Simulation summary

PBEsol+DMFT predicts that tetragonal Cu2SeTe (I-42d, #122) has a γ of 6.188 mJ/(mol K²). PBEsol+DMFT gives tetragonal CaCoAs2 (P4/nmm, #129) (at 6 gigapascals) a γ of 9.064 mJ/(mol K²).